First-principles data

crystal  space group  case  theory  exfoliation energy in HSE06+TS [meV/Å²]
AlGeTe  No. 166  scheme: MBD-FI, parts: layers  HSE06+TS  18.3